First-principles data

Rh5Sn [C2/m] by r2SCAN -> calculated bandgap energy 0.0 eV
HfTi2Se6 [C2/m], -1.6% biaxial strain parallel to (001) by HSE06 (remark: doubtful) -> calculated bandgap energy 0.4 eV
TiSnO4 [I-4m2] by PBEsol -> calculated bandgap energy 2.4 eV
Ag2VPO6 [C2/m], (010) biaxial strain, ε∥ = +2%, ε⊥ = 0 by HSE06 -> calculated bandgap energy 3.4 eV